Computed values

* monoclinic TlW2O6F (space group C2): r²SCAN+rVV10 net moment per formula unit 0.00 μB
* rhombohedral TiReS3Se (space group R3m): r²SCAN+D3(BJ) (remark: another spin order may be lower) net moment per formula unit 0.75 μB
* Cu3AlAs2 (space group P3m1): r²SCAN+rVV10 net moment per formula unit 0.00 μB
* hexagonal RbNiBr3 (rubidium nickel tribromide) (space group P6_3/mmc): r²SCAN+rVV10 (remark: not the ground state) net moment per formula unit 2.0 μB
* Ru2CoNi2Al3 (space group R3m): HISS (remark: another spin order may be lower) net moment per formula unit 3.77 μB
* rhombohedral Mn3Cr3Fe5Si5 (space group R3m): TM (remark: doubtful; another spin order may be lower) net moment per formula unit 3.04 μB
* tetragonal CaNi2P2 (space group I4/mmm): DFT (r2SCAN) net moment per formula unit 0.00 μB
* Ba2La3Ti2Nb2O15 (space group P-3c1): r²SCAN+U net moment per formula unit 1.00 μB
* CuP2MoSe6 (space group C2): rev-vdW-DF2 (remark: another spin order may be lower) net moment per formula unit 2.92 μB
* tetragonal Li2PdPtH2 (space group P4/mmm): DFT (r2SCAN) net moment per formula unit 0.00 μB
* orthorhombic La12Ru2Cu2Ag3 (space group Immm): DFT (r2SCAN) net moment per formula unit 0.00 μB
* ZrPdGa (space group P-6m2): DFT (r2SCAN) net moment per formula unit 0.00 μB
* monoclinic LuFe4Hf3O12 (space group P2_1/m): r²SCAN+U net moment per formula unit 0.00 μB
* KNi2Al2SbSi2O12 (space group C2): r²SCAN+U net moment per formula unit 0.00 μB
* Ba2CaPd2 (space group P4/mbm): DFT (r2SCAN) net moment per formula unit 0.00 μB
* SrGaAlTe4 (space group I222): r²SCAN+rVV10 net moment per formula unit 0.00 μB